Simulation summary

DFT-LDA gives Ge7Si (space group P3m1) a cell volume V of 177.5 Å³ and a number of formula units Z of 1.
GGA-PBE gives WVZr (space group Imma, orthorhombic) a cell volume (12 atoms) of 211.5 Å³.
LDA+SOC predicts that AgAuMg₂ (space group Fm3̄m, cubic) has a conventional cell volume (16 atoms) of 267.4 Å³.
r²SCAN predicts that SnZn₂SrGe (space group I4mm, tetragonal) has a cell volume (Z = 2) of 225.0 Å³.
r2SCAN+U predicts that VPO4 (space group Pnma) has a cell volume V (Z = 4) of 264.0 Å³ and a volume per atom of 11.00 Å³.
GFN1-xTB (tight binding) predicts that NbMoS3Se (space group P3m1) (remark: doubtful: it relaxed to a cell whose proportions differ from the given one's by over 8%) has a cell volume V (Z = 2) of 207.6 Å³.
GGA-PBE predicts that AlFe₂La₂B₂ (space group C2/c, monoclinic) has a unit cell volume of 895.4 Å³ and a number of atoms in the cell of 56.
SevenNet-0 (machine-learned potential) predicts that MoTaN₂ (space group R3̄m, rhombohedral) (remark: doubtful: it relaxed to a cell whose proportions differ from the given one's by over 8%) has a unit cell volume (hexagonal axes) of 122.1 Å³ and a number of formula units Z of 3.